{"formula": "rhombohedral TlCd(NO₂)₃", "sg": "R3", "xc": "r2SCAN", "thallium electric field gradient (Vzz) [×10²¹ V/m²]": -1.20, "η of the EFG at Tl": 0.00, "cadmium electric field gradient (Vzz) [×10²¹ V/m²]": -2.31, "η of the EFG at Cd": 0.00, "nitrogen electric field gradient (Vzz) [×10²¹ V/m²]": -10.8, "η of the EFG at N": 0.29}
{"formula": "orthorhombic SrLaAgS₃", "sg": "Cmcm", "xc": "r²SCAN+rVV10", "lanthanum electric field gradient (Vzz) [×10²¹ V/m²]": 3.80, "η of the EFG at La": 0.66, "abs(CQ) for La [MHz]": 18.9, "position of the highest-frequency peak in the lanthanum NQR spectrum [MHz]": 3.87}
{"formula": "Cs3MnH6", "sg": "Fm-3m", "xc": "r2SCAN", "manganese electric field gradient (Vzz) [×10²¹ V/m²]": 0.00, "hydrogen electric field gradient (Vzz) [×10²¹ V/m²]": 0.61, "η of the EFG at H": 0.00, "abs(CQ) for H [MHz]": 0.042, "position of the highest-frequency peak in the hydrogen NQR spectrum [MHz]": 0.031}
{"formula": "rhombohedral Cs₂Mn(CO₃)₂", "sg": "R3̄m", "xc": "r²SCAN+U", "cesium electric field gradient (Vzz) [×10²¹ V/m²]": 7.53, "η of the EFG at Cs": 0.00, "abs(CQ) for Cs [MHz]": 0.625, "position of the highest-frequency peak in the cesium NQR spectrum [MHz]": 0.134, "manganese electric field gradient (Vzz) [×10²¹ V/m²]": 2.73, "η of the EFG at Mn": 0.00}
{"formula": "orthorhombic Mg₂MnPd₅", "sg": "Pbam", "xc": "r2SCAN", "magnesium electric field gradient (Vzz) [×10²¹ V/m²]": 0.17, "η of the EFG at Mg": 0.96, "abs(CQ) for Mg [MHz]": 0.795, "position of the highest-frequency peak in the magnesium NQR spectrum [MHz]": 0.212, "manganese electric field gradient (Vzz) [×10²¹ V/m²]": 1.77, "η of the EFG at Mn": 0.23}
{"formula": "rhombohedral Mg₂AgAl₃", "sg": "R3̄m", "xc": "r2SCAN", "magnesium electric field gradient (Vzz) [×10²¹ V/m²]": -0.35, "η of the EFG at Mg": 0.00, "abs(CQ) for Mg [MHz]": 1.68, "position of the highest-frequency peak in the magnesium NQR spectrum [MHz]": 0.505, "silver electric field gradient (Vzz) [×10²¹ V/m²]": -1.13, "η of the EFG at Ag": 0.00}
{"formula": "Li2MgPdO4", "sg": "P2/m", "xc": "r2SCAN", "magnesium electric field gradient (Vzz) [×10²¹ V/m²]": 1.06, "η of the EFG at Mg": 0.24, "abs(CQ) for Mg [MHz]": 5.08, "position of the highest-frequency peak in the magnesium NQR spectrum [MHz]": 1.51}
{"formula": "trigonal AgNbMoO₆", "sg": "P3̄1c", "xc": "r2SCAN", "molybdenum electric field gradient (Vzz) [×10²¹ V/m²]": 0.159, "η of the EFG at Mo": 0.00, "abs(CQ) for Mo [MHz]": 0.084, "position of the highest-frequency peak in the molybdenum NQR spectrum [MHz]": 0.025, "oxygen electric field gradient (Vzz) [×10²¹ V/m²]": 2.66, "η of the EFG at O": 0.41}